First-principles data

crystal; symmetry; theory; result
Ba4AsNI2; P2/m, #10; r2SCAN+rVV10 shifted to the HSE06 gap; "refractive index at long wavelengths 2.37; electronic permittivity 5.61; refractive index at 589 nm 2.69; birefringence at long wavelengths 0.040; birefringence at 589 nm 0.082; onset of direct absorption at 1 per μm 1.77 eV"
Bi4(Te2O10)(IO3)2Cl2; Cc, #9; r2SCAN shifted to the HSE06 gap+SOC; "refractive index at long wavelengths 2.15; electronic permittivity 4.62; refractive index at 589 nm 2.23; birefringence at long wavelengths 0.061; birefringence at 589 nm 0.071; Abbe number 18"
Lu3Y13O24; C2, #5; r2SCAN shifted to the HSE06 gap; "refractive index at long wavelengths 1.89; electronic permittivity 3.58; refractive index at 589 nm 1.92; birefringence at long wavelengths 0.001; birefringence at 589 nm 0.002; Abbe number 46"
LaCr2CmO6; Pmc2_1, #26; r2SCAN+U shifted to the HSE06 gap; "refractive index at long wavelengths 2.19; electronic permittivity 4.81; refractive index at 589 nm 2.24; birefringence at long wavelengths 0.016; birefringence at 589 nm 0.016; Abbe number 34"
KSc2InS4; P-6m2, #187; r2SCAN shifted to the HSE06 gap; "refractive index at long wavelengths 2.62; electronic permittivity 6.86; refractive index at 589 nm 2.89; birefringence at long wavelengths 0.011; birefringence at 589 nm 0.033; onset of direct absorption at 1 per μm 2.89 eV"
LaBi2O4I; P4/mmm; r2SCAN shifted to the HSE06 gap; "refractive index at long wavelengths 2.43; electronic permittivity 5.90; refractive index at 589 nm 2.60; birefringence at long wavelengths 0.158; birefringence at 589 nm 0.226; onset of direct absorption at 1 per μm 2.45 eV"
Rb2HfTeO6; Fm-3m, #225; r2SCAN shifted to the HSE06 gap; "refractive index at long wavelengths 1.95; electronic permittivity 3.80; refractive index at 589 nm 1.98; Abbe number 39; onset of direct absorption at 1 per μm 4.90 eV; calculated onset above band gap 0.92 eV"
BaSrGa4O8; P-31m, #162; r2SCAN shifted to the HSE06 gap; "refractive index at long wavelengths 1.77; electronic permittivity 3.12; refractive index at 589 nm 1.79; birefringence at long wavelengths 0.015; birefringence at 589 nm 0.017; Abbe number 42"